Simulation summary

r2SCAN run on LaCm2N3 (C2/m, #12) finished: formation energy E_f calculated with spin–orbit coupling (SOC) = -1.538 eV atom⁻¹, density of states at the Fermi level with spin-orbit coupling = 0.09 per eV per atom